Simulation summary

orthorhombic Pd4BH2 (Cmmm, no. 65) by PBEsol with the coupling to phonons => Sommerfeld coefficient γ 5.31 mJ/(mol K²)
orthorhombic LiMgCoB6 (Pmma, no. 51) by PBEsol with the coupling to phonons => Sommerfeld coefficient γ 8.21 mJ/(mol K²)
orthorhombic ZrNb2C3 (Immm, no. 71) by PBEsol with the coupling to phonons => Sommerfeld coefficient γ 7.32 mJ/(mol K²)
rhombohedral NaC6 (R-3m, no. 166) by PBEsol with the coupling to phonons => Sommerfeld coefficient γ 7.52 mJ/(mol K²)